Calculated properties

Task: estimate the DFT-HSE06 result for tetragonal MnZnMg2O4 (#121).
Answer: calculated least direct gap 2.67 eV

Task: estimate the DFT-HSE06 result for substitutional Hg on the Cu site (HgCu) in hexagonal Zn2CuSr2Sb3 (#194) (1 in 6).
Answer: calculated gap between filled and empty levels 0.000 eV

Q: What does DFT-HSE06 give for ZrPtPb (F-43m) (on the lattice of ZrPtSn)?
A: The calculated band gap is 1.16 eV.

Task: estimate the DFT-r2SCAN result for trigonal Ru3ZrSc2 (#164).
Answer: permittivity at 633 nm (ε1) 8.0 and permittivity at 633 nm (ε2) 17